Calculations on Li3CuO3 [P4_2/mnm, tetragonal] with r2SCAN yield a Fröhlich polaron constant α of conduction electrons of 3.16, an electron polaron stabilization energy of 167 meV, an electron polaron effective mass of 3.2 mₑ and an average longitudinal optical (LO) phonon energy of 50 meV.
With r²SCAN+rVV10 and r²SCAN, we obtain for Al2TeSe2 [I41md] a Fröhlich polaron constant α of conduction electrons of 0.667, an electron polaron stabilization energy of 25 meV, an electron polaron effective mass of 0.46 mₑ and an average longitudinal optical (LO) phonon energy of 37 meV.
With r2SCAN, we obtain for CaCuScTeSe2 [Cmcm, orthorhombic] a Fröhlich polaron constant α of conduction electrons of 1.59, an electron polaron stabilization energy of 46 meV, an electron polaron effective mass of 1.3 mₑ and an average longitudinal optical (LO) phonon energy of 29 meV.
With r2SCAN, we obtain for cubic ZnIn2S4 a Fröhlich polaron constant α of conduction electrons of 0.555, an electron polaron stabilization energy of 22 meV, an electron polaron effective mass of 0.17 mₑ and an average longitudinal optical (LO) phonon energy of 39 meV.
With r²SCAN+rVV10 and r²SCAN, we obtain for BiIn3S4 [Cc, monoclinic] a Fröhlich polaron constant α of conduction electrons of 0.552, an electron polaron stabilization energy of 15 meV, an electron polaron effective mass of 0.25 mₑ and an average longitudinal optical (LO) phonon energy of 26 meV.
With r2SCAN, we obtain for K2In2B2P4O16(OH)2 [P-1, triclinic] a Fröhlich polaron constant α of conduction electrons of 2.87, an electron polaron stabilization energy of 188 meV, an electron polaron effective mass of 1.1 mₑ, a hole Fröhlich coupling constant of 10.4 and an average longitudinal optical (LO) phonon energy of 63 meV.
Calculations on RbKS [Pnma, orthorhombic] with r²SCAN+rVV10 and r²SCAN yield a Fröhlich polaron constant α of conduction electrons of 2.32, an electron polaron stabilization energy of 61 meV, an electron polaron effective mass of 0.50 mₑ, a hole Fröhlich coupling constant of 6.22 and an average longitudinal optical (LO) phonon energy of 25 meV.
Calculations on La2Te4O11 [C2/c, monoclinic] with r2SCAN yield a Fröhlich polaron constant α of conduction electrons of 4.46, an electron polaron stabilization energy of 218 meV, a hole Fröhlich coupling constant of 4.63, a h⁺ polaron binding energy of 229 meV and an average longitudinal optical (LO) phonon energy of 46 meV.
Calculations on BaCu2O4 [I4_1/a, tetragonal] with r2SCAN yield a Fröhlich polaron constant α of conduction electrons of 3.05, an electron polaron stabilization energy of 105 meV and an average longitudinal optical (LO) phonon energy of 33 meV.
With r2SCAN, we obtain for CaLa2SnO6 [R-3, rhombohedral] a Fröhlich polaron constant α of conduction electrons of 2.85, an electron polaron stabilization energy of 163 meV, an electron polaron effective mass of 1.4 mₑ, a hole Fröhlich coupling constant of 4.03, a h⁺ polaron binding energy of 232 meV and a polaron-renormalized hole effective mass of 3.8 mₑ.
Calculations on Y2RhSbO7 [Imma, orthorhombic] with r2SCAN yield a Fröhlich polaron constant α of conduction electrons of 1.89, an electron polaron stabilization energy of 110 meV, an electron polaron effective mass of 1.1 mₑ, a hole Fröhlich coupling constant of 2.76, a h⁺ polaron binding energy of 164 meV and a polaron-renormalized hole effective mass of 3.0 mₑ.
Calculations on SmBS3 [Pna2_1, orthorhombic] with r2SCAN yield a Fröhlich polaron constant α of conduction electrons of 2.69, an electron polaron stabilization energy of 83 meV, an electron polaron effective mass of 3.4 mₑ and an average longitudinal optical (LO) phonon energy of 30 meV.